D019 Mn3Sn by r2SCAN meta-GGA → lattice constant a 5.757 Å, lattice constant c 4.599 Å, density 7.134 g/cm³, mean distance to the nearest neighbour 2.827 Å; vs observed: a = 5.674, c = 4.537 Å (Ni3Sn (D0_19) type, Sn-saturated at 475-635 C, X-ray diffraction)
Cs2RbPaSe4 (space group P2/m) by r2SCAN+rVV10 → elastic constant (C46) 4.7 GPa
Sr2Ag3Ga5 (space group P-4m2) by r2SCAN meta-GGA → nearest neighbours (Ag–Ga) 2.57 Å, nearest neighbours (Ga–Ga) 2.63 Å, nearest neighbours (Ag–Ag) 2.72 Å, nearest neighbours (Sr–Ga) 3.38 Å
AuIn4 (space group I41/a) by PET-OMat-S (machine-learned potential) → formation energy -0.1 eV/atom
Cu3VTeS3 (space group R3m) by r2SCAN meta-GGA → nearest neighbours (V–S) 2.20 Å, nearest neighbours (Cu–S) 2.27 Å, nearest neighbours (V–Te) 2.55 Å
Y12Ru3In2 (space group I4/mmm) by r2SCAN meta-GGA → mean Bader charge (Y) 1.16 e, mean Bader charge (Ru) -3.04 e, mean Bader charge (In) -2.39 e
chalcopyrite silver aluminum telluride, temperature: 300 by DFT (PBEsol) → lattice thermal conductivity along c at 300 K by the Boltzmann equation in PBEsol 2.04 W/(m K)
NbPdAl (space group I4mm), at the lattice parameters of NbPdGa by HSE06 hybrid DFT → density of states within about 0.2 eV of the Fermi level 0.297 states/eV per atom, mean Fermi velocity 5.737 10⁵ m/s
NaCl (100) on top of NaLuS2 (10-14) by r2SCAN+rVV10 with HSE06 band edges → valence offset (film less substrate) -2.74 eV, conduction offset (film less substrate) 0.703 eV
Ba3Rh4Ge4 (space group I-43m) by r2SCAN meta-GGA → formation energy -0.7 eV/atom
CsNaZnCl4 (space group P21/m) by r2SCAN+SOC → valence spin splitting 0.00 meV, valence spin splitting coefficient α 0.00 eV Å, conduction spin splitting 0.00 meV, conduction spin splitting coefficient α 0.00 eV Å
CsSrVS4 (space group P21/m) by r2SCAN+rVV10 → computed band gap 1.7 eV